Computed values

When rhombohedral Mg$_{3}$Pt$_{2}$In$_{2}$ (R$\bar{3}$m, no. 166) (on the lattice of Mg3Ni2In2) is calculated with MACE-MPA-0 (machine-learned potential), the elastic constant C44 is 22.23 GPa, the Poisson's ratio (Hill average) is 0.385, the longitudinal speed of sound in a polycrystal is 3.966 km/s, the transverse speed of sound in a polycrystal is 1.715 km/s and the elastic Debye temperature is 219.7 K. We ran SevenNet-l3i5 (machine-learned potential) on tetragonal Fe$_{3}$Pt$_{2}$Co$_{5}$ (P4/mmm, no. 123) and found that its elastic constant C44 is 122.1 GPa and its Poisson's ratio (Hill average) is 0.371.